{"formula": "Cs2HfCl4Br2", "sg": "C2/m", "xc": "LDA", "unit cell volume [Å³]": 518.3, "number of formula units Z": 2, "volume per atom [Å³]": 28.80}